Simulation summary

crystal	space group	functional	remark	result
Na2BaSiSe4	I-42m	SCAN	-	unit cell volume (16 atoms) 446.0 Å³
filled skutterudite LaRu4Sb12	-	optB86b-vdW	-	unit cell volume (34 atoms) 814.6 Å³
monoclinic CGeSi2	Cm	MACE-MPA-0 (machine-learned potential)	doubtful: it relaxed to a cell whose proportions differ from the given one's by over 8%	unit cell volume (16 atoms) 239.2 Å³
orthorhombic As4Ga2In3P	Imm2	hybrid DFT (HSE06)	-	unit cell volume (20 atoms) 511.5 Å³; volume per atom 25.58 Å³
tetragonal intermetallic Ni2AuIn	P4/mmm	PET-OMat-S (machine-learned potential)	-	unit cell volume 59.12 Å³; number of formula units Z 1
monoclinic lead zirconium tin oxide (Pb3Zr2SnO9)	Pm	rSCAN	-	unit cell volume (15 atoms) 215.4 Å³; volume per atom 14.36 Å³
hexagonal intermetallic Cu6AuAl	P-6m2	r2SCAN+D4	-	unit cell volume (Z = 1) 99.71 Å³
hexagonal YAlO3	P63/mmc	TPSS	-	unit cell volume (Z = 2) 118.8 Å³; volume per atom 11.88 Å³